{"formula": "NbMo", "sg": "R-3m, No. 166", "xc": "LAK", "unit cell volume (hexagonal axes, 6 atoms) [Å³]": 108.3}